Calculated properties

We ran PBEsol on tetragonal AgRbLi₂Te₂ [P4mm] and found that its density ρ is 4.565 g/cc, its mean nearest-neighbour distance is 2.877 Å, its lattice parameter a is 4.375 Å, its length of lattice vector c is 8.788 Å and its Ag-site bond length averaged over the 14 nearest neighbours is 3.509 Å.

We ran r2SCAN on amorphous Ni₅₂W₃₆N₁₂ (remark: a learned potential made the glass) and found that its density ρ is 13.347 g/cc and its per-atom formation energy is 0.117 eV per atom.

We ran r2SCAN on Rb3ReO5 [P-1] and found that its density ρ is 4.51 g/cc, its energy above the lowest-energy combination of other phases is 35 meV atom⁻¹ and its atomisation energy per atom is 4.60 eV per atom.

When PbHgSeTe [P4mm] is calculated with r2SCAN, the density ρ is 8.621 g/cc, the mean nearest-neighbour distance is 2.904 Å, the lattice parameter a is 4.384 Å, the length of lattice vector c is 12.32 Å and the Hg-site bond length averaged over the 6 nearest neighbours is 3.094 Å.

We ran r2SCAN on Ti2NiSi2 [C2/m] and found that its density ρ is 5.06 g/cc, its energy above the lowest-energy combination of other phases is 32 meV atom⁻¹, its atomisation energy per atom is 5.48 eV per atom and its total density of states (TDOS) at EF is 0.67 per eV per atom.

We ran r2SCAN+rVV10 on amorphous SiO₂-K₂O-ZnO (molar ratio 58.8:17.6:23.5) (remark: a learned potential made the glass; the cells have voids) and found that its density ρ is 2.71 g/cc.

When tetragonal Li₂NiRh₅B₂ [P4/mbm] is calculated with r2SCAN, the density ρ is 8.44 g/cc, the energy above the lowest-energy combination of other phases is 55 meV atom⁻¹, the atomisation energy per atom is 5.06 eV per atom and the total density of states (TDOS) at EF is 0.56 per eV per atom.

We ran r2SCAN+rVV10 on rhombohedral Zn₂Sn₃Te₅ [R3m] and found that its density ρ is 6.01 g/cc, its energy above the lowest-energy combination of other phases is 32 meV atom⁻¹ and its atomisation energy per atom is 2.95 eV per atom.

When monoclinic Mg₂CrAu [P2₁/m] is calculated with r2SCAN, the density ρ is 7.00 g/cc, the energy above the lowest-energy combination of other phases is 57 meV atom⁻¹, the atomisation energy per atom is 2.91 eV per atom and the total density of states (TDOS) at EF is 0.34 per eV per atom.

When cubic Ti₃NiPd₂O [Fd3̄m] is calculated with r2SCAN, the density ρ is 7.80 g/cc, the energy above the lowest-energy combination of other phases is 108 meV atom⁻¹, the atomisation energy per atom is 5.36 eV per atom and the total density of states (TDOS) at EF is 0.66 per eV per atom.

When Pt2TiSiS6 [P63/mmc] is calculated with r2SCAN+rVV10, the density ρ is 6.20 g/cc, the energy above the lowest-energy combination of other phases is 334 meV atom⁻¹, the atomisation energy per atom is 4.60 eV per atom and the total density of states (TDOS) at EF is 0.60 per eV per atom.

When tetragonal MgPb₂Zn₂Se₅ [I4̄m2] is calculated with HSE06, the density ρ is 5.419 g/cc, the mean nearest-neighbour distance is 2.642 Å, the lattice parameter a is 4.252 Å, the length of lattice vector c is 32.68 Å and the Pb-site bond length averaged over the 4 nearest neighbours is 2.932 Å.

When monoclinic Zr₂OSe₃ [C2/m] is calculated with r2SCAN+rVV10, the density ρ is 5.61 g/cc, the energy above the lowest-energy combination of other phases is 92 meV atom⁻¹ and the atomisation energy per atom is 5.86 eV per atom.

We ran r2SCAN+U on monoclinic Ba₂ZrMoO₆ [Cm] and found that its density ρ is 6.51 g/cc and its energy above the lowest-energy combination of other phases is 1 meV atom⁻¹.

When monoclinic WAsO₄ [C2/m] is calculated with r2SCAN, the density ρ is 6.10 g/cc, the energy above the lowest-energy combination of other phases is 63 meV atom⁻¹ and the atomisation energy per atom is 5.53 eV per atom.

When monoclinic HgSnS₃ [Cc] is calculated with r2SCAN, the density ρ is 4.96 g/cc, the energy above the lowest-energy combination of other phases is 99 meV atom⁻¹ and the atomisation energy per atom is 2.79 eV per atom.